Calculated properties

Crystal, Space group, Theory, Result
In₄GaAs₃Sb₂, "R3m, rhombohedral", PET-OMat-S (machine-learned potential), volume of the unit cell (hexagonal axes) 937.7 Å³; number of formula units Z 3; volume per atom 31.26 Å³
Mn₂TiSe₄, "P1̄, triclinic", DFT (r2SCAN), cell volume V (Z = 1) 146.9 Å³
Li₈O(BO₃)₂, "P1̄, triclinic", DFT (r2SCAN), conventional cell volume 142.8 Å³; number of atoms in the cell 17
Ti₄MoPt₃, "P4/mmm, tetragonal", DFT-PBEsol, volume of the conventional unit cell (Z = 1) 122.5 Å³
ZnTa₂O₆, "C2, monoclinic", PET-OMAD-S+D3(BJ) (machine-learned potential), volume of the conventional unit cell 216.9 Å³; number of formula units Z 2
KAsSeS, P1, rev-vdW-DF2, conventional cell volume (Z = 2) 229.4 Å³
In2NS, R-3m, DFT-PBE, "cell volume (hexagonal axes, Z = 3) 208.5 Å³; volume per atom 17.37 Å³"
TiO₂, "Pnma, orthorhombic", Buckingham (force field), volume of the conventional unit cell 205.3 Å³; number of atoms in the cell 12; volume per atom 17.11 Å³